Simulation summary

Q: What does PBEsol give for SrSbS2I (space group P21/m, monoclinic)?
A: The volume of the unit cell (Z = 2) is 325.0 Å³.

Q: What does r²SCAN give for cubic antiperovskite Mg3AsN?
A: The conventional cell volume (5 atoms) is 74.55 Å³ and the volume per atom is 14.91 Å³.

Task: estimate the r²SCAN+rVV10 result for MnCN2 (space group R-3m).
Answer: unit cell volume (hexagonal axes) 134.8 Å³ and number of formula units Z 3

Task: estimate the PBE result for Cd3MgS4 (space group Amm2, orthorhombic).
Answer: unit-cell volume 404.8 Å³ and number of formula units Z 2